Computed values

r2SCAN + SOC run on In2Sb4SnZn (space group I-42m) (remark: The undoped crystal's own electrons and holes change the coefficient by 10 μV/K or more up to 10¹⁹ per cm³ at 300 K, up to 10¹⁹ at 600 K and up to 10²⁰ at 900 K, and the second set's often at heavier doping and lower temperature too. Those values, of which some even have their sign reversed, hang on the gap, and on giving electrons and holes the same relaxation time. r2SCAN usually makes a gap too narrow. HSE06 gives these bands a gap of 0.22 eV) finished: undoped conductivity over relaxation time (a, 300 K) = 0.34 ×10¹⁸ per Ω m s, undoped conductivity over relaxation time (a, 600 K) = 1.2 ×10¹⁸ per Ω m s, undoped conductivity over relaxation time (a, 900 K) = 2.9 ×10¹⁸ per Ω m s, undoped conductivity over relaxation time (c, 300 K) = 0.30 ×10¹⁸ per Ω m s, undoped conductivity over relaxation time (c, 600 K) = 1.0 ×10¹⁸ per Ω m s, undoped conductivity over relaxation time (c, 900 K) = 2.5 ×10¹⁸ per Ω m s
DFT-r2SCAN run on Ag2H6NaRb3 (space group P-3m1) finished: energy above hull = 25 meV/atom, cohesive energy = 2.07 eV/atom, density = 3.27 g/cm³
r2SCAN+U run on Fe3LaO7Sr (space group P2_1) finished: gain of a spin spiral over the lowest collinear order = 9.5 meV per magnetic atom, angle from collinear of the spiral's nearest spins that turn = 43 °
DFT-r2SCAN run on B6FLiO9 (space group Pna2_1) finished: hydrostatic bulk modulus = 30.9 GPa